{"formula": "tetragonal Au2Ni5Sb", "sg": "I4/mmm", "xc": "DFT-r2SCAN", "ρ_calc [g cm⁻³]": 12.65, "average nearest-neighbor distance [Å]": 2.567, "lattice parameter along the a axis [Å]": 3.921, "lattice constant c [Å]": 13.82, "average distance from the Au site to its 12 nearest neighbors [Å]": 2.715}
{"formula": "cubic C4HfNb3", "sg": "Pm-3m", "xc": "DFT-r2SCAN", "ρ_calc [g cm⁻³]": 9.09, "energy above the convex hull of competing phases [meV/atom]": 13, "cohesive energy of the solid [eV atom⁻¹]": 7.76, "N(E_F) [per eV per atom]": 0.31}
{"formula": "a-Co–Hf–Mo–B (73 at.% Co, 13 at.% Hf, 8 at.% Mo and 6 at.% B)", "xc": "DFT-r2SCAN", "remark": "a learned potential made the glass", "volumetric mass density [g cm⁻³]": 10.140, "E_form [eV atom⁻¹]": 0.021}
{"formula": "monoclinic F8LaPd2", "sg": "C2/m", "xc": "DFT-r2SCAN", "ρ_calc [g cm⁻³]": 5.11}
{"formula": "cubic As4Y3", "sg": "I-43d", "xc": "DFT-PBEsol", "ρ_calc [g cm⁻³]": 6.130, "average nearest-neighbor distance [Å]": 2.917, "lattice parameter along the a axis [Å]": 8.498, "average distance from the Y site to its 8 nearest neighbors [Å]": 2.941}
{"formula": "monoclinic I7Rb3Zr2", "sg": "P2/m", "xc": "r2SCAN+rVV10", "ρ_calc [g cm⁻³]": 4.59, "energy above the convex hull of competing phases [meV/atom]": 17, "cohesive energy of the solid [eV atom⁻¹]": 3.41}
{"formula": "cubic Mn4NbV", "sg": "F-43m", "case": "no spin", "xc": "DFT-r2SCAN", "ρ_calc [g cm⁻³]": 8.22, "cohesive energy of the solid [eV atom⁻¹]": 3.82, "N(E_F) [per eV per atom]": 1.462}
{"formula": "PbTi3O7", "sg": "P21/m", "xc": "DFT-r2SCAN", "ρ_calc [g cm⁻³]": 5.74, "energy above the convex hull of competing phases [meV/atom]": -8, "cohesive energy of the solid [eV atom⁻¹]": 6.32, "experiment": "density 5790 kg/m³ (monoclinic)"}